Simulation summary

HSE06 gives a zinc substitutional on gallium in amorphous O-Ga (40 at.% Ga, balance O) (remark: this method failed its lab check; a learned potential made the glass) a site-to-site spread (1σ) of the (0/-1) transition level above the valence band maximum of 0.17 eV.
r²SCAN+U gives monoclinic TiLi$_{2}$O$_{3}$ a modulus of rigidity (G) of 79 GPa and a tensile modulus of 194 GPa.